{"formula": "silver aluminate (AgAlO2)", "sg": "I-42d", "xc": "PET-OMAD-S (machine-learned potential)", "conventional cell volume (Z = 4) [Å³]": 200.8}
{"formula": "indium gallium aluminum arsenide (InGaAl3As5)", "sg": "Cm", "xc": "r²SCAN", "volume of the conventional unit cell [Å³]": 477.2, "number of formula units Z": 2, "volume per atom [Å³]": 23.86}
{"formula": "ordered BaMg0.25Zn0.75Ge", "sg": "I-42m", "xc": "optB88-vdW", "volume of the unit cell [Å³]": 645.6, "number of atoms in the cell": 24, "volume per atom [Å³]": 26.90}
{"formula": "silver tin lead telluride (Ag2SnPbTe4)", "sg": "Fmm2", "xc": "PBEsol", "conventional cell volume (32 atoms) [Å³]": 1130, "volume per atom [Å³]": 35.30}
{"formula": "zinc-blende aluminum phosphide", "sg": "F-43m", "xc": "r²SCAN", "unit cell volume (Z = 4) [Å³]": 163.9}
{"formula": "Sr-Mg-Au-Zn compound SrMgAu4Zn2", "sg": "R-3m", "xc": "r²SCAN", "cell volume V (hexagonal axes) [Å³]": 478.1, "number of formula units Z": 3, "volume per atom [Å³]": 19.92}
{"formula": "scandium cobalt silicide (ScCoSi)", "sg": "Pnma", "xc": "PBE", "unit cell volume [Å³]": 175.6, "number of formula units Z": 4, "volume per atom [Å³]": 14.63}
{"formula": "Zr3Ga2Ge3Te", "sg": "Pmmn", "xc": "r²SCAN", "unit-cell volume [Å³]": 350.6, "number of formula units Z": 2, "volume per atom [Å³]": 19.48}
{"formula": "Au-Ag-Cu-Sn compound Au7AgCuSn3", "sg": "Imm2", "xc": "PBEsol", "unit cell volume (Z = 2) [Å³]": 431.0}
{"formula": "ordered SrMg0.5Zn0.5", "sg": "P4/mmm", "xc": "PBEsol+SOC", "unit-cell volume [Å³]": 125.7, "number of atoms in the cell": 4}
{"formula": "HS2IO8", "sg": "P2_1/c", "xc": "r2SCAN+rVV10", "cell volume [Å³]": 651.4, "number of formula units Z": 4}
{"formula": "tantalum vanadium carbide (TaV5C3)", "sg": "R3", "xc": "r²SCAN", "volume of the conventional unit cell (hexagonal axes) [Å³]": 305.8, "number of formula units Z": 3}
{"formula": "beta-gallium(III) selenide", "xc": "r2SCAN+rVV10", "unit-cell volume [Å³]": 492.4, "number of atoms in the cell": 20, "volume per atom [Å³]": 24.62}
{"formula": "silver platinum oxide (AgPtO3)", "sg": "P-1", "xc": "r²SCAN", "unit cell volume (Z = 2) [Å³]": 126.5}
{"formula": "barium zirconium sulfide (Ba3Zr2S7)", "sg": "P4_2/mnm", "xc": "LDA", "cell volume [Å³]": 1213, "number of atoms in the cell": 48, "volume per atom [Å³]": 25.27}
{"formula": "barium cadmium silver silicide (BaCd2AgSi)", "sg": "I4mm", "xc": "PBEsol", "cell volume [Å³]": 238.1, "number of formula units Z": 2, "volume per atom [Å³]": 23.81}
{"formula": "iron nickel nitride (Fe2Ni2N)", "sg": "P4/mmm", "xc": "MACE-MPA-0 (machine-learned potential)", "cell volume [Å³]": 52.35, "number of formula units Z": 1}
{"formula": "Ca4SbI5", "sg": "Cmmm", "xc": "r2SCAN+D3", "unit cell volume [Å³]": 753.2, "number of atoms in the cell": 20}
{"formula": "TiTaN2", "sg": "P-3m1", "xc": "PET-OMat-S (machine-learned potential)", "unit cell volume [Å³]": 41.93, "number of atoms in the cell": 4}
{"formula": "hafnium silicate (HfSiO4)", "sg": "P-6m2", "xc": "PBEsol", "unit-cell volume [Å³]": 275.3, "number of atoms in the cell": 12, "volume per atom [Å³]": 22.94}
{"formula": "Y-Ni-Ga compound YNi2Ga5", "sg": "Immm", "xc": "r²SCAN", "volume of the unit cell (Z = 2) [Å³]": 255.4}
{"formula": "PtPd2Cd", "sg": "Cmmm", "xc": "SOGGA", "cell volume [Å³]": 123.2, "number of atoms in the cell": 8}
{"formula": "Mg-Ag-Zn-Ga compound MgAg4Zn2Ga", "sg": "P4/mmm", "xc": "PBEsol", "unit cell volume (8 atoms) [Å³]": 127.6, "volume per atom [Å³]": 15.94}
{"formula": "Mg2Zn2SnSiO8", "sg": "Imm2", "xc": "rigid-ion Morse (force field)", "conventional cell volume [Å³]": 297.5, "number of formula units Z": 2}
{"formula": "D022 NbAl3", "sg": "I4/mmm", "xc": "PET-OMAD-S (machine-learned potential)", "volume of the unit cell (Z = 2) [Å³]": 125.2, "volume per atom [Å³]": 15.66}
{"formula": "marcasite-type ruthenium dinitride", "xc": "PBEsol", "unit cell volume (6 atoms) [Å³]": 52.74}
{"formula": "alpha-quartz silica", "sg": "P3_121", "xc": "PBEsol", "unit cell volume (Z = 3) [Å³]": 116.1}
{"formula": "vanadium tantalum oxide (VTaO4)", "sg": "I-4m2", "xc": "MACE-MPA-0 (machine-learned potential)", "conventional cell volume (Z = 2) [Å³]": 154.5}
{"formula": "SrCaBi", "sg": "I4/mmm", "xc": "PBE", "unit cell volume [Å³]": 447.5, "number of formula units Z": 4}
{"formula": "Rb2Sr2AsSb", "sg": "P4mm", "xc": "PET-MAD-S 1.6 (machine-learned potential)", "cell volume [Å³]": 254.8, "number of formula units Z": 1}
{"formula": "C16H11ClO", "sg": "P1", "xc": "rVV10", "conventional cell volume (Z = 1) [Å³]": 287.2, "volume per atom [Å³]": 9.903}
{"formula": "niobium tungsten molybdenum germanide (NbWMo2Ge8)", "sg": "Pmmm", "xc": "MACE-MPA-0 (machine-learned potential)", "unit cell volume [Å³]": 189.7, "number of formula units Z": 1}